crystal	method	separation work [J m⁻²]	minimum interfacial distance [angstrom]
Bi₂Ir₂O₇(110)/Ti₃AlN(110)	r2SCAN+rVV10	6.06	1.85